Computed values

Within SevenNet-l3i5 (machine-learned potential), trigonal Sn2TiSrBa2O9 (space group P-3m1, No. 164) (remark: doubtful: the cell and its end members may not have kept one structure) is found to have an energy of mixing from Ba3TiSn2O9 and Sr3TiSn2O9 in the P-3m1 structure of 2.568 meV/atom.